1. Ca<sub>2</sub>ScIn<sub>9</sub> (space group I4/mmm): SevenNet-l3i5 (machine-learned potential) unit cell volume 1214 Å³, number of atoms in the cell 48